| crystal | space group | case | theory | result |
|---|---|---|---|---|
| barium lanthanum tantalum oxide Ba$_2$LaTaO$_6$ | R$\bar{3}$ | Ce substituting for Ba, with 12.5% cerium | HSE06 | maximum site-projected spin moment 1.071 Bohr magnetons |
| copper tantalum germanide Cu$_2$TaGe | P4/mmm | - | r2SCAN | 3d-projected local density of states at the Fermi level per eV per copper atom 0.11; 5d-projected local density of states at the Fermi level per eV per tantalum atom 0.83; 4s-projected local density of states at the Fermi level per eV per germanium atom 0.001; 4p-projected local density of states at the Fermi level per eV per germanium atom 0.082 |